Ag3Sn2Ge3P6 in #217 | DFT-r2SCAN | electric field gradient V_zz at Ag 6.86 ×10²¹ V/m² | EFG asymmetry (Ag) 0.75 | electric field gradient V_zz at Sn -13.2 ×10²¹ V/m² | EFG asymmetry (Sn) 0.00 | electric field gradient V_zz at Ge 0.113 ×10²¹ V/m² | EFG asymmetry (Ge) 0.00
C8H16N2O8S2 in #14 | r2SCAN+rVV10 | 2p orbital population per C atom (occupied states) 2.8 | occupied C 2p band center relative to the valence band maximum -4.55 eV | 1s orbital population per H atom (occupied states) 0.6 | occupied H 1s band center relative to the valence band maximum -5.07 eV | 2p orbital population per O atom (occupied states) 4.9 | occupied O 2p band center relative to the valence band maximum -2.97 eV
MgCu2Zn in #65, lattice fixed to that of MgPd2Zn | DFT-r2SCAN | electronic DOS in a window of about ±0.2 eV centered on the Fermi energy 0.284 states/eV per atom | average electron speed at the Fermi level 11.17 10⁵ m/s | Drude plasma energy ħω_p averaged over directions 8.671 eV | ρ × λ (directional average) 8.403 10⁻¹⁶ Ω m²
Ga2Se5 in I4/m | HSE06, on the structure from r2SCANh, of the electrons alone, at long wavelengths | HSE06 refractive index 2.973 | Δn (HSE06) 0.577
SrMnS2 in #63 | r2SCAN shifted to the HSE06 gap | n_a(589 nm) 2.40 | refractive index n_b at 589 nm 2.41 | c-axis refractive index at 589 nm 2.34
Ca4Rh3H12 in #229 | DFT-r2SCAN | shear modulus 47.4 GPa | E 120 GPa | ν 0.26 | mass density 4.18 g/cc | bulk modulus under hydrostatic loading 84.6 GPa | elastic anisotropy (universal index) 0.15
Mg4NiO5 in #166, temperature: 300 | r2SCAN+U (remark: without scattering by spins) | largest principal value of the r2SCAN+U BTE lattice thermal conductivity tensor at room temperature 28.13 W m-1 K-1 | κ_l,avg (300 K, isotopically pure, BTE, r²SCAN+U) 25.92 W m-1 K-1 | lattice thermal conductivity along the a axis at room temperature from the Boltzmann transport equation with r2SCAN+U 28.13 W m-1 K-1 | b-axis κ_L at room temperature from the phonon BTE with r2SCAN+U 28.13 W m-1 K-1 | r²SCAN+U Boltzmann transport lattice thermal conductivity κ_lat along [001] at room temperature 15.60 W m-1 K-1
CaBe2P2 in #164 | DFT-r2SCAN | rate of change of the band gap with pressure -19.0 meV/GPa | theoretical dE_g/d ln V 1.62 eV | theoretical change in the smallest direct energy gap per unit volumetric strain 1.55 eV | bulk modulus under hydrostatic loading 85.3 GPa